According to r2SCAN and r2SCAN+rVV10, Ba4SnS5 [I4] has a refractive index for light polarized perpendicular to the c axis of 2.317 and a refractive index n_c (E ∥ c) of 2.266.
According to DFT-r2SCAN, MgBeSi2As4 [I-4] has a refractive index for light polarized perpendicular to the c axis of 3.043 and a refractive index n_c (E ∥ c) of 3.111.
At the DFT-r2SCAN level, AgInSiS4 [I-4] shows a refractive index for light polarized perpendicular to the c axis of 2.331 and a refractive index n_c (E ∥ c) of 2.319.